Calculated properties

Task: estimate the r2SCAN+U result for Li3CoO4 (Pmn21).
Answer: unit-cell volume 163.7 Å³ and number of formula units Z 2

Task: estimate the rSCAN result for ZnPdRhAg (F$\bar{4}$3m).
Answer: unit-cell volume 237.3 Å³ and number of atoms in the cell 16

Task: estimate the SevenNet-0 (machine-learned potential) result for HgCd$_3$S$_3$Se (P3m1).
Answer: unit-cell volume 218.7 Å³, number of formula units Z 1 and volume per atom 27.33 Å³

Task: estimate the r2SCAN+SOC result for Nb$_4$Ta$_2$CN$_5$ (C2/m).
Answer: unit-cell volume (Z = 2) 256.8 Å³ and volume per atom 10.70 Å³

Q: What does GGA-PBEsol give for IrRu (R$\bar{3}$m)?
A: The unit-cell volume (hexagonal axes) is 82.09 Å³, the number of formula units Z is 3 and the volume per atom is 13.68 Å³.

Q: What does SevenNet-l3i5 (machine-learned potential) give for VCr$_2$As$_2$I$_2$ (C2/m)?
A: The unit-cell volume is 333.4 Å³ and the number of formula units Z is 2.

Q: What does GGA-PBEsol give for orthorhombic CdP$_2$?
A: The unit-cell volume is 273.7 Å³ and the number of atoms in the cell is 12.

Task: estimate the PET-OMat-S (machine-learned potential) result for Y$_2$LuLaO$_6$ (Pm).
Answer: unit-cell volume (Z = 1) 142.1 Å³